crystal & symmetry & method & Fermi-level density of states [per eV per atom] \\
\hline
YCuAuIn & F-43m, #216 & r²SCAN & 0.35 \\